Computed values

crystal	symmetry	theory	result
monoclinic Ti₂Ni₃	C2/m, #12	r2SCAN	unit cell volume 125.2 Å³; number of formula units Z 2
tetragonal CrRuO₄	I4₁md, #109	LAK	unit cell volume 253.0 Å³; number of atoms in the cell 24